At the HSE06+D3 level, BS4W (P1, #1) shows a conventional cell volume of 874.6 Å³ and a number of formula units Z of 8.
At the TPSSh level, Rb2VMnF6 (Fm-3m) shows a conventional cell volume (40 atoms) of 602.1 Å³ and a volume per atom of 15.05 Å³.
According to GGA-PBEsol, Hg3Se3Te4Zn4 (R3m, #160) has a conventional cell volume (hexagonal axes) of 1188 Å³ and a number of formula units Z of 3.
According to r²SCAN, BiS8Ti6 (P-6, #174) has a conventional cell volume (Z = 1) of 268.4 Å³.
According to GGA-PBE, CGePbSn (Pmm2, #25) has a conventional cell volume of 97.66 Å³ and a number of formula units Z of 1.
According to r²SCAN, Al3Ga (I4/mmm, #139) has a conventional cell volume of 129.2 Å³, a number of formula units Z of 2 and a volume per atom of 16.15 Å³.
According to r2SCAN+rVV10, Tl3Sc2PuSe6 (C2/m) has a conventional cell volume (24 atoms) of 648.7 Å³.
According to SevenNet-0 (machine-learned potential), Au4Cu3PdSn4 (C2/m, #12) has a conventional cell volume (24 atoms) of 458.3 Å³.
According to HSE, CCa2IrZn (P4/mmm, #123) has a conventional cell volume (Z = 1) of 100.3 Å³.
At the PET-MAD-S 1.6 (machine-learned potential) level, C3Hf2Mo2 (C2/m, #12) shows a conventional cell volume of 178.4 Å³ and a number of atoms in the cell of 14.
At the r2SCAN+U level, AgCu2NaO4 (C2/m, #12) shows a conventional cell volume of 186.4 Å³ and a number of atoms in the cell of 16.
At the revTPSS level, Ta2Se (P4/nmm) shows a conventional cell volume of 112.3 Å³, a number of atoms in the cell of 6 and a volume per atom of 18.71 Å³.
At the r2SCANh level, Ga15MnO48Y16 (P-1, #2) shows a conventional cell volume (80 atoms) of 872.8 Å³ and a volume per atom of 10.91 Å³.
According to r²SCAN, AlGa2La2 (C2/m, #12) has a conventional cell volume of 504.4 Å³ and a number of atoms in the cell of 20.
At the rev-vdW-DF2 level, Cl6InLu (C2/c, #15) shows a conventional cell volume of 877.2 Å³, a number of atoms in the cell of 32 and a volume per atom of 27.41 Å³.
At the r²SCAN level, Pd10Au2InBi3 (Pmmm) shows a conventional cell volume (16 atoms) of 279.4 Å³ and a volume per atom of 17.46 Å³.